DFT results

| formula | space group | case | method | result |
|---|---|---|---|---|
| Zn2Cr3O8 | C2/m | (100) surface, 9.5 Å film | DFT-HSE06 | surface electron affinity 4.97 eV |
| monoclinic dibarium trisilicate(100) surface | P2_1/c | top layer O, then Ba, from the bulk band edges | DFT-r2SCAN | surface electron affinity 1.17 eV |
| orthorhombic copper manganese chromium oxide CuMnCrO4(001) surface | Imma | top layer Cu, then Mn2O4, from the bulk band edges | DFT-r2SCAN | surface electron affinity 4.12 eV |
| monoclinic AgB4O6F(001) surface | C2 | top layer O, then BO, from the bulk band edges | DFT-r2SCAN | surface electron affinity 2.28 eV |
| monoclinic KLYF(11-1) surface | P2_1/c | top layer 2 F, then K, from the bulk band edges | DFT-HSE06 | surface electron affinity -0.55 eV |
| orthorhombic silver aluminium sulfide(100) surface | Pna2_1 | thickness t = 9.9 Å | optB88-vdW | surface electron affinity 4.18 eV |
| full-Heusler TiFe2Si(110) surface | - | top layer TiFe2Si, then TiFe2Si, from the bulk band edges | DFT-r2SCAN | surface electron affinity 3.65 eV |
| aluminium sulfide | - | nanosheet | HISS | electron affinity 3.36 eV |
| monoclinic Y2O4(001) surface | C2/m | top layer O, then Y, from the bulk band edges | DFT-HSE06 | surface electron affinity 0.84 eV |
| monoclinic magnesium gallium fluoride MgGa2F6(31-1) surface | C2/c | top layer a half-occupied layer of F, then F, a half-occupied layer of F and F, from the bulk band edges | DFT-r2SCAN | surface electron affinity 3.77 eV |
| SbS2 | C2/m | (31-2) surface, ending in S over S, S and SbS, from the bulk band edges | r2SCAN+rVV10 | surface electron affinity 3.93 eV |
| tetragonal indium selenide In2Se5(110) surface | I4/m | top layer a half-occupied layer of Se, then Se and In2Se2, from the bulk band edges | r2SCAN+rVV10 | surface electron affinity 4.40 eV |